Calculated properties

Task: estimate the DFT (r2SCAN) result for Y$_3$ZrAs$_4$ (Cmmm).
Answer: elastic stiffness C11 171 GPa, elastic stiffness C12 29.0 GPa, elastic stiffness C13 75.9 GPa, elastic stiffness C22 222 GPa, elastic stiffness C23 28.4 GPa and elastic stiffness C33 171 GPa

Q: What does r2SCAN+U give for Li$_6$V$_5$O$_{12}$ (P1)?
A: The atomic volume is 8.9 A^3/atom.

Task: estimate the DFT (r2SCAN) result for Ra$_2$ThO$_4$ (Pbam).
Answer: atomic volume 20.5 A^3/atom

Task: estimate the a dielectric-dependent hybrid with spin–orbit coupling result for β-Al0.25Ga1.75O3/β-Al0.25In0.25Ga1.5O3 on β-Al0.25In0.25Ga1.5O3(−201).
Answer: barrier height for electrons going from β-Al$_{0.25}$Ga$_{1.75}$O$_3$ to β-Al$_{0.25}$In$_{0.25}$Ga$_{1.5}$O$_3$ -0.009 eV, calculated bandgap of β-Al$_{0.25}$Ga$_{1.75}$O$_3$ 5.054 eV and calculated bandgap of β-Al$_{0.25}$In$_{0.25}$Ga$_{1.5}$O$_3$ 4.949 eV

Task: estimate the DFT (r2SCAN) result for NaMgIn(SO$_4$)$_3$ (R3c).
Answer: heat of formation -1.86 eV atom⁻¹

Q: What does DFT (r2SCAN) give for NaPuMoO$_4$(SeO$_4$) (I-4)?
A: The heat of formation is -2.07 eV atom⁻¹.

Task: estimate the r2SCAN with HSE06 band edges result for interstitial H in Ba2SrSeO6 (Fm-3m) (remark: further charges may be stable).
Answer: zero-phonon line for hole capture in charge state -1 3.01 eV, reorganisation energy λ for hole capture by a centre of charge -1 1.18 eV, free-to-bound emission peak (radiative hole capture, initial q = -1) 1.83 eV and full width at half maximum of the emission band at 300 K for hole capture at charge -1 0.73 eV

Task: estimate the hybrid DFT (HSE06) result for TiCu$_5$ (F-43m) (+1.5% uniaxial strain along [110], other dimensions held).
Answer: calculated band gap 0.00 eV

Q: What does HSE06 with spin–orbit coupling give for CB electrons in wurtzite-derived β-CuGaO$_2$?
A: The 900 K Seebeck coefficient when doped to 1e+18 carriers per cubic centimeter is -543 μV K⁻¹, the 900 K Seebeck coefficient when doped to 1e+19 carriers per cubic centimeter is -346 μV K⁻¹ and the 900 K Seebeck coefficient when doped to 1e+20 carriers per cubic centimeter is -162 μV K⁻¹.

Q: What does DFT (r2SCAN) give for Ag$_3$GaSe$_3$ (P2$_1$/c)?
A: The E_above_hull is 98 meV/atom, the cohesive energy is 2.99 eV atom⁻¹ and the theoretical density is 6.45 g/cc.

Task: estimate the DFT (r2SCAN) result for CaMnOS (Cmc2$_1$).
Answer: antiferromagnetic ordering temperature 244 K, mean-field ordering temperature 627 K, θ$_{CW}$ -688 K, bandwidth of spin-wave excitations 64 meV and maximum magnon velocity v$_{max}$ 23 km s⁻¹

Task: estimate the PET-MAD-S 1.6 (machine-learned potential) result for SrLaAg2Pb2 (P-3m1).
Answer: Hill shear modulus 25.19 GPa, VRH Young's modulus 64.16 GPa, elastic stiffness constant C$_{11}$ 97.26 GPa, elastic stiffness constant C$_{12}$ 30.67 GPa, elastic stiffness constant C$_{13}$ 31.44 GPa and elastic stiffness constant C$_{33}$ 56.96 GPa

Task: estimate the DFT (r2SCAN) result for CoGa$_3$ (Cmcm).
Answer: volume-specific absorption cross-section σ$_{abs}$/V of a small sphere in H₂O (400–700 nm) 6.7 μm²/μm³ and volume-specific absorption cross-section σ$_{abs}$/V of a small sphere in H₂O (700–1350 nm) 2.7 μm²/μm³

Task: estimate the r2SCAN+rVV10 with HSE06 band edges result for P2/c YTaO$_4$ (001) contacted by P6$_3$/mmc Nb$_2$GaC (0001) (remark: this method failed a lab check: a barrier's change between two metals on one substrate).
Answer: n-type Schottky barrier 1.04 eV and p-type Schottky barrier 4.59 eV

Q: What does DFT (r2SCAN) give for Na$_3$LiP$_2$O$_7$ (C222$_1$)?
A: The bulk modulus divided by modulus of rigidity is 1.87, the longitudinal acoustic velocity is 5.81 km s⁻¹, the transverse sound velocity is 3.25 km s⁻¹, the average sound speed v$_{avg}$ is 3.61 km s⁻¹, the Debye temperature θ$_D$ is 474 K and the theoretical minimum κ$_L$ is 1.3 W/m·K.

Q: What does DFT (r2SCAN) give for YbRu$_3$B$_2$ (P6/mmm)?
A: The magnitude of the B quadrupole coupling constant is 0.152 MHz and the highest B NQR frequency is 0.076 MHz.

Q: What does DFT (PBEsol) give for PbCd$_3$Se$_4$ (Cm)?
A: The calculated band gap is 0.93 eV.

Task: estimate the r2SCAN+rVV10 result for La3FeSb (Pm-3m).
Answer: shear modulus 28.9 GPa, Young's modulus of elasticity 74.6 GPa, Poisson's ratio 0.29, theoretical density 7.05 g/cc, B 59.2 GPa and universal anisotropy factor A$_U$ 0.83

Task: estimate the DFT (r2SCAN) result for CaScHfPt$_2$ (I-4m2).
Answer: mean atoms-in-molecules (AIM) charge on Ca 1.42 e, mean atoms-in-molecules (AIM) charge on Sc 1.53 e, mean atoms-in-molecules (AIM) charge on Hf 1.46 e and mean atoms-in-molecules (AIM) charge on Pt -2.20 e

Q: What does r2SCAN+U give for CsV$_2$MoO$_8$ (P-1)?
A: The E(VB) − E(VB−1) in the spin channel of the valence-band maximum is 1.32 eV.

Q: What does r2SCAN+rVV10 give for Ba$_2$CePaS$_6$ (P2$_1$/c)?
A: The magnetic polarization J is 0.041 T.

Task: estimate the DFT (r2SCAN) result for Sr$_8$RhAu$_2$In (P2/m).
Answer: In 5p orbital occupancy per atom 3.3 and occupied In 5p band center relative to the Fermi level -1.01 eV

Q: What does r2SCAN+rVV10 give for Sr$_2$CaS$_3$ (P-3m1) (remark: without LO-TO splitting)?
A: The highest-frequency Γ mode without LO–TO splitting is 297 cm^-1.

Q: What does r2SCAN+rVV10 shifted to the HSE06 gap give for C$_{13}$H$_{13}$ClCuN$_2$O$_3$ (P-1)?
A: The refractive index n at 59° from [010] (λ = 589 nm) is 1.55, the refractive index for 589 nm light polarised at an angle of 17° to the a-axis is 1.89 and the principal index of refraction at λ = 589 nm with vibration direction 43° from c is 2.05.